DFT results

Sc2SbTe (R-3m) by r²SCAN => mean atomic volume 25.6 Å^3/atom
Hf3TiRh2 (P4mm, tetragonal) by HSE => mean atomic volume 17.8 Å^3/atom